compound	space group	case	theory	remark	result
TiHfCN	Pmn21, No. 31	-	PBEsol+DMFT	-	electronic heat capacity coefficient 2.664 mJ/(mol K²)
SrSe	P63/mmc	-	DFT-LDA	-	lowest optical phonon frequency at Γ (imaginary shown as negative) 83.84 cm⁻¹; average linear CTE at 300 K 13.07 ppm/°C; linear thermal expansion coefficient perpendicular to the c axis at 300 K 12.97 ppm/°C; c-axis coefficient of thermal expansion (CTE) at 300 K 13.28 ppm/°C; mode-averaged Grüneisen parameter at T = 300 K 1.384; isobaric heat capacity Cp at T = 300 K 49.26 J/(mol K)
amorphous Co0.81Nb0.14Al0.05 alloy	-	-	r²SCAN	a learned potential made the glass	lattice vibrational entropy at 300 K 3.63 k_B per atom; zero-point energy per atom 36.0 meV per atom
Ga3InAu	P21/m, No. 11	-	r²SCAN	-	energy above the ground-state hull 114 meV per atom; cohesion energy 2.91 eV per atom; density of states at the Fermi level 0.35 per eV per atom; bare Sommerfeld coefficient 4.15 mJ/(mol K²); calculated density 8.49 g/cc; SOC-corrected formation energy -0.059 eV per atom
CSi4	C2/m	-	GGA-PBEsol	-	lowest optical phonon frequency at Γ (imaginary shown as negative) 100.5 cm⁻¹; average linear CTE at 300 K 1.329 ppm/°C; mode-averaged Grüneisen parameter at T = 300 K 0.239; isobaric heat capacity Cp at T = 300 K 91.95 J/(mol K); 298.15 K entropy 83.95 J/(mol K)
LaTaO4 (lanthanum orthotantalate)	C2/c, No. 15	-	r²SCAN	-	vibrational contribution to the entropy at 50 K 10.2 J/(mol K); vibrational contribution to the entropy at 100 K 35.4 J/(mol K); vibrational contribution to the entropy at 200 K 87.0 J/(mol K); vibrational contribution to the entropy at 298 K 129.0 J/(mol K); vibrational contribution to the entropy at 600 K 219.6 J/(mol K); vibrational contribution to the entropy at 1000 K 292.8 J/(mol K)
Ho6WO12	R-3	-	r²SCAN	-	molar heat capacity at constant volume at 50 K 72 J/(mol K); molar heat capacity at constant volume at 100 K 169 J/(mol K); molar heat capacity at constant volume at 200 K 304 J/(mol K); molar heat capacity at constant volume at 298 K 374 J/(mol K); molar heat capacity at constant volume at 600 K 443 J/(mol K); molar heat capacity at constant volume at 1000 K 462 J/(mol K)
Li3As (trilithium arsenide)	P63/mmc, No. 194	element: Li	r2SCAN, harmonic	-	r2SCAN ratio of the top to the bottom of the first phonon gap (1 if gapless) 1; E_ZPE (r2SCAN) 50.2 meV per atom; S_vib(298 K, r2SCAN) 94.8 J/(mol K); r2SCAN Li-projected mean phonon frequency ⟨ω⟩ 316 cm⁻¹; r²SCAN average force constant of lithium 46 N/m; RMS displacement of Li along one axis at 0 K (r2SCAN) 0.0964 angstrom
InSc4SiC2	P-6m2, No. 187	-	r²SCAN	-	energy above the ground-state hull 79 meV per atom; cohesion energy 5.46 eV per atom; density of states at the Fermi level 0.34 per eV per atom; bare Sommerfeld coefficient 6.32 mJ/(mol K²); calculated density 4.12 g/cc
Ti3Au2In	P4/mmm	at 8 GPa	PBEsol+DMFT	-	electronic heat capacity coefficient 21.792 mJ/(mol K²)
PdMgLa4	F-43m, No. 216	-	r²SCAN	-	energy above the ground-state hull 0.0 meV per atom; cohesion energy 3.94 eV per atom; density of states at the Fermi level 1.01 per eV per atom; bare Sommerfeld coefficient 14.34 mJ/(mol K²); calculated density 5.93 g/cc
TlKCl4	I41/a, No. 88	-	r2SCAN+rVV10	-	vibrational contribution to the entropy at 50 K 53.4 J/(mol K); vibrational contribution to the entropy at 100 K 116.4 J/(mol K); vibrational contribution to the entropy at 200 K 202.8 J/(mol K); vibrational contribution to the entropy at 298 K 258.6 J/(mol K); vibrational contribution to the entropy at 600 K 360.6 J/(mol K); vibrational contribution to the entropy at 1000 K 436.8 J/(mol K)